{"compound": "hexagonal Ta2AlC(0001)/rhombohedral Ga2O3(01-12)", "method": "r2SCAN+rVV10", "minimum distance across the interface d_min [Å]": 2.01, "interfacial dipole energy [eV]": 0.83}
{"compound": "BiAgKRb", "space_group": "Amm2", "method": "r2SCAN+rVV10", "E_form [eV/atom]": -0.39}
{"compound": "Mg2SeBr2", "space_group": "R-3m", "method": "r2SCAN+rVV10", "modulus of rigidity (G) [GPa]": 17.3, "elastic modulus [GPa]": 43.3, "Poisson's ratio σ": 0.25, "mass density [g/cm³]": 3.97, "bulk modulus under hydrostatic loading [GPa]": 25.5, "universal anisotropy index A^U": 2.6}
{"compound": "Ga3PtScY2Ge2", "space_group": "Amm2", "method": "r2SCAN meta-GGA", "Y 4d electron count per atom (filled states)": 2.2, "occupied Y 4d band center relative to the Fermi level [eV]": -3.00, "Sc 3d electron count per atom (filled states)": 1.8, "occupied Sc 3d band center relative to the Fermi level [eV]": -2.36, "Pt 5d electron count per atom (filled states)": 8.9, "occupied Pt 5d band center relative to the Fermi level [eV]": -4.34}
{"compound": "AgIr5Sc6", "space_group": "Immm", "method": "r2SCAN meta-GGA", "plasma frequency [eV]": 3.79, "Fermi-surface rms average of vF [×10⁵ m/s]": 5.00, "ρλ [×10⁻¹⁶ Ω m²]": 18.0, "smallest principal plasma frequency [eV]": 2.83, "maximum plasma frequency [eV]": 4.24, "resistivity scaling figure of merit ρλ for the best axis [×10⁻¹⁶ Ω m²]": 14.9}
{"compound": "Ag2Sb", "space_group": "C2/m", "method": "r2SCAN meta-GGA", "imaginary part of the interband dielectric function at 0.5 eV": 73, "imaginary part of the interband dielectric function at 0.75 eV": 42, "imaginary part of the interband dielectric function at 1 eV": 23, "imaginary part of the interband dielectric function at 1.25 eV": 19, "imaginary part of the interband dielectric function at 1.5 eV": 23, "imaginary part of the interband dielectric function at 2 eV": 18}
{"compound": "Mo5Y", "space_group": "P4/mmm", "method": "r2SCAN meta-GGA", "mass density [g/cm³]": 8.76, "formation energy ΔEcp relative to the most competing phases [meV/atom]": 54, "cohesive energy Ec [eV/atom]": 5.33, "total DOS at the Fermi energy [per eV per atom]": 0.73}
{"compound": "cubic inverse perovskite Ca3GeO", "method": "r2SCAN meta-GGA", "electron effective mass m* [m₀]": 0.12}